{"formula": "molybdenum mononitride", "sg": "P-6m2, hexagonal", "case": "spin-orbit: if heavy", "xc": "r2SCAN", "ρ(300 K) for 8 nm × 8 nm wire (r2SCAN, SOC-corrected where applicable) [uOhm cm]": 26.7}